DFT results

r²SCAN predicts that hexagonal Zn₃Co₂Zr₃ in No. 189 (remark: metallic, and in good metals electrons carry most of the heat) has a Pugh's ratio B/G of 2.91, a longitudinal sound velocity vL of 4.79 km s⁻¹, a transverse sound velocity of 2.32 km s⁻¹, a Debye-averaged speed of sound of 2.61 km s⁻¹, a ΘD of 304 K and a lower limit of lattice thermal conductivity of 0.81 W/m·K.

r2SCAN+rVV10 gives orthorhombic PdTe₂Se₄ in No. 65 (remark: metallic, and in good metals electrons carry most of the heat) a Pugh's ratio B/G of 3.53, a longitudinal sound velocity vL of 3.30 km s⁻¹, a transverse sound velocity of 1.49 km s⁻¹, a Debye-averaged speed of sound of 1.68 km s⁻¹, a ΘD of 167 K and a lower limit of lattice thermal conductivity of 0.39 W/m·K.

r²SCAN predicts that orthorhombic RhFeLa₂Ge₄ in No. 38 (remark: metallic, and in good metals electrons carry most of the heat) has a Pugh's ratio B/G of 2.08, a longitudinal sound velocity vL of 4.57 km s⁻¹, a transverse sound velocity of 2.47 km s⁻¹, a Debye-averaged speed of sound of 2.76 km s⁻¹, a ΘD of 301 K and a lower limit of lattice thermal conductivity of 0.71 W/m·K.

r²SCAN gives cubic Y₄SiS₃ in No. 221 (remark: metallic, and in good metals electrons carry most of the heat) a Pugh's ratio B/G of 1.51, a longitudinal sound velocity vL of 6.12 km s⁻¹, a transverse sound velocity of 3.63 km s⁻¹, a Debye-averaged speed of sound of 4.02 km s⁻¹, a ΘD of 426 K and a lower limit of lattice thermal conductivity of 0.94 W/m·K.

r2SCAN+U+rVV10 gives O1-nickel dioxide a Pugh's ratio B/G of 1.57, a longitudinal sound velocity vL of 5.50 km s⁻¹, a transverse sound velocity of 3.23 km s⁻¹, a Debye-averaged speed of sound of 3.58 km s⁻¹, a ΘD of 501 K and a lower limit of lattice thermal conductivity of 1.5 W/m·K.

r²SCAN gives 6H-silicon carbide a Pugh's ratio B/G of 1.12, a longitudinal sound velocity vL of 12.4 km s⁻¹, a transverse sound velocity of 7.93 km s⁻¹, a Debye-averaged speed of sound of 8.72 km s⁻¹, a ΘD of 1192 K and a lower limit of lattice thermal conductivity of 3.3 W/m·K. In experiments on it, the longitudinal speed of sound is 13260 m/s (6H, 300 K) and the Debye temperature is 1200 K (6H, 300 K). In experiments on SiC (phase not stated), the transverse speed of sound is 7.5 km/s (ceramic, 298 K, hot-pressed).

r2SCAN+rVV10 predicts that monoclinic SnCe₂Rb₃S₆ in No. 12 has a Pugh's ratio B/G of 1.86, a longitudinal sound velocity vL of 4.26 km s⁻¹, a transverse sound velocity of 2.38 km s⁻¹, a Debye-averaged speed of sound of 2.65 km s⁻¹, a ΘD of 258 K and a lower limit of lattice thermal conductivity of 0.53 W/m·K.

r²SCAN gives cubic Ti₈Sr₇BaO₂₄ in No. 221 a Pugh's ratio B/G of 1.56, a longitudinal sound velocity vL of 8.16 km s⁻¹, a transverse sound velocity of 4.79 km s⁻¹, a Debye-averaged speed of sound of 5.31 km s⁻¹, a ΘD of 690 K and a lower limit of lattice thermal conductivity of 1.9 W/m·K.